Calculated properties

Within GGA-PBE, CrMgF$_{6}$ (R$\bar{3}$, No. 148) is found to have a unit cell volume (hexagonal axes) of 319.9 Å³ and a number of atoms in the cell of 24. HfTiO4 (P4/nbm) was studied in GGA-PBEsol, where its conventional cell volume (12 atoms) equals 122.7 Å³. Within r²SCAN+rVV10, InHgIBr$_{4}$ (C2/m, No. 12) is found to have a conventional cell volume (Z = 4) of 1177 Å³. Within GGA-PBEsol, LaGaO$_{3}$ (lanthanum gallate) (Imma, No. 74) is found to have a unit-cell volume of 234.2 Å³ and a number of formula units Z of 4. HfLiNaF$_{6}$ (P312, No. 149) was studied in PET-MAD-S 1.6 (machine-learned potential), where its unit cell volume equals 110.2 Å³, its number of atoms in the cell equals 9 and its volume per atom equals 12.24 Å³. Within GGA-PBEsol, In$_{2}$TlCsICl$_{3}$ (Cm, No. 8) is found to have a volume of the conventional unit cell (32 atoms) of 1100 Å³. A15 niobium was studied in GGA-PBEsol, where its unit-cell volume (8 atoms) equals 143.3 Å³. Within MACE-MPA-0 (machine-learned potential), ordered W$_{0.25}$Mo$_{0.75}$N (P$\bar{6}$m2, No. 187) is found to have a unit-cell volume of 79.51 Å³ and a number of atoms in the cell of 8.